Simulation summary

## 1L-PtSe₂ on a Ga(010) electrode
r2SCAN+rVV10 results
unrelaxed work of separation: 0.878 J/m²
spacing: 2.38 Å
work function of the contact: 4.87 eV
change of vacuum level on adding the sheet: -0.0196 eV

## monolayer MoSi2N4 on AuIn2(111)
r2SCAN+rVV10 results
unrelaxed work of separation: 0.294 J/m²
spacing: 3.31 Å
work function of the contact: 4.11 eV
change of vacuum level on adding the sheet: -0.379 eV

## 1L-WSSe (S side down) on a TaN(100) electrode
r2SCAN+rVV10 results
unrelaxed work of separation: 1.44 J/m²
spacing: 2.66 Å
work function of the contact: 3.12 eV
change of vacuum level on adding the sheet: 0.720 eV

## 1L-Bi₂Te₃ on a TiTe₂ electrode
r2SCAN+rVV10 results
unrelaxed work of separation: 0.250 J/m²
spacing: 3.61 Å
work function of the contact: 5.031 eV
change of vacuum level on adding the sheet: -0.098 eV

## 1L-GeS on a Zr(0001) electrode
r2SCAN+rVV10 results
remark: the sheet didn't stay whole
unrelaxed work of separation: 5.17 J/m²
work function of the contact: 4.34 eV
change of vacuum level on adding the sheet: 0.333 eV

## monolayer TiS3 on In(101)
r2SCAN+rVV10 results
unrelaxed work of separation: 0.507 J/m²
spacing: 3.118 Å
work function of the contact: 3.924 eV
change of vacuum level on adding the sheet: 1.008 eV

## 1L-antimonene on a MoSi₂(110) electrode
r2SCAN+rVV10 results
unrelaxed work of separation: 1.30 J/m²
spacing: 2.64 Å
work function of the contact: 4.14 eV
change of vacuum level on adding the sheet: -0.0617 eV

## monolayer MoSSe (S side down) on Ta(110)
r2SCAN+rVV10 results
unrelaxed work of separation: 2.274 J/m²
spacing: 2.178 Å
work function of the contact: 4.984 eV
change of vacuum level on adding the sheet: -0.677 eV

## 1L-PtSe₂ on a Rh(100) electrode
r2SCAN+rVV10 results
remark: the sheet didn't stay whole
unrelaxed work of separation: 2.00 J/m²
spacing: 2.16 Å
work function of the contact: 5.21 eV
change of vacuum level on adding the sheet: -0.140 eV

## monolayer HfSe2 on IrO2(110)
r2SCAN+rVV10 results
unrelaxed work of separation: 0.407 J/m²
spacing: 2.25 Å
work function of the contact: 6.02 eV
change of vacuum level on adding the sheet: -0.412 eV

## 1L-MoS₂ on a NiAl(110) electrode
r2SCAN+rVV10 results
unrelaxed work of separation: 0.750 J/m²
spacing: 2.37 Å
work function of the contact: 4.82 eV
change of vacuum level on adding the sheet: 0.0289 eV

## monolayer WSSe (S side down) on Au(110)
r2SCAN+rVV10 results
unrelaxed work of separation: 0.749 J/m²
spacing: 2.52 Å
work function of the contact: 5.080 eV
change of vacuum level on adding the sheet: -1.229 eV

## monolayer MoSi2N4 on Y(0001)
r2SCAN+rVV10 results
unrelaxed work of separation: 0.773 J/m²
spacing: 2.51 Å
work function of the contact: 3.17 eV
change of vacuum level on adding the sheet: 0.132 eV

## monolayer WS2 on Sn(101)
r2SCAN+rVV10 results
unrelaxed work of separation: 0.370 J/m²
spacing: 3.236 Å
work function of the contact: 4.118 eV
change of vacuum level on adding the sheet: 0.232 eV